DFT results

According to PBEsol, ordered RbKSe₀.₇₅S₀.₂₅ (space group Pm, no. 6) has a CBM effective mass of 0.27 mₑ.
According to PET-OMat-S (machine-learned potential), Ge₇SiSn₄ (space group P3m1, no. 156) has an E_f of 0.09 eV per atom.
At the r²SCAN+U level, LiMnO₂ (space group I4₁/a, no. 88) shows a largest altermagnetic band splitting of 0.49 eV, a mean altermagnetic spin-splitting energy ⟨ΔE⟩ of 0.157 eV and an energy of the lowest non-altermagnetic order relative to the lowest altermagnetic order of 3.8 meV per magnetic atom.
At the r2SCAN level, Cu₄MgMn (space group F-43m, no. 216) shows a volume per atom of 13.5 A^3/atom.
According to HSE06, a random alloy of Bi₂S₁.₅Se₁.₅ (space group Pnma, no. 62) has a computed E_gap with SO coupling of 1.28 eV, a computed minimum direct energy gap of 1.85 eV and a computed bowing parameter b of the energy gap of 0.24 eV.
According to r²SCAN with HSE06 band edges, S vacancy in Cu2MgSiSe2S2 (space group Fmm2) (in the growth that favours it most) has a defect formation energy at mid-gap of 2.29 eV.
According to r²SCAN+rVV10 with HSE06 band edges, a Se-site vacancy in ordered Hg₀.₅Cd₀.₅Se₀.₅S₀.₅ (space group R3m, no. 160) (remark: further charges may be stable) has a (0/2+) transition level above the valence band of 0.38 eV and a (0/2+) transition level below the conduction band of 0.31 eV.
At the r²SCAN+rVV10 level, CaCl₆NaRh (space group P-31c, no. 163) shows a magnitude of CQ(Cl) of 36.4 MHz and a highest pure quadrupole resonance frequency of chlorine of 18.6 MHz.
According to r²SCAN+U, Cu₃Fe₂MgO₈ (space group R-3m, no. 166) has a volume per atom of 10.2 A^3/atom.
According to HSE06, Li3Ce2NpSe6 (space group C2/m) has a computed minimum direct energy gap of 2.06 eV.
At the r²SCAN+rVV10 shifted to the HSE06 gap level, ordered Zr₀.₅Ti₀.₅S₂ (space group P-3m1, no. 164) shows a long-wavelength refractive index of 3.23, an ε_inf of 10.4, an index of refraction at 589 nm of 3.74, a long-wavelength Δn of 0.602, a birefringence at 589 nm of 0.303 and a threshold energy for direct absorption of 1 per micrometer of 1.39 eV.
At the r²SCAN+rVV10 level, RbSmO₂ (0001)/SnS₂ (0001) shows a work of separation of 0.418 J/m^2, a shortest film–substrate distance of 3.55 Å and an interfacial dipole energy of -3.55 eV.
At the r²SCAN+U level, Cl₆CsNpRb (space group P-31c, no. 163) shows a Bader volume averaged over Cs sites of 40.8 Å^3, a Bader volume averaged over Rb sites of 29.3 Å^3, a Bader volume averaged over Np sites of 18.4 Å^3 and a Bader volume averaged over Cl sites of 36.3 Å^3.
At the r2SCAN level, Ag₅Sc₆Zn (space group Cmmm, no. 65) shows a reflectivity (450 nm) of 39 %, a reflectivity (550 nm) of 34 %, a reflectivity (633 nm) of 44 % and a reflectivity (650 nm) of 46 %.
At the r²SCAN+rVV10 level, CeSb₂ (space group Cmce, no. 64) shows a local magnetic moment on Ce of 0.88 μB.
At the vdW-DF-cx level, C15 Ni₂Zr shows an average DOS within approximately ±0.2 eV of the Fermi level of 1.043 states/eV per atom.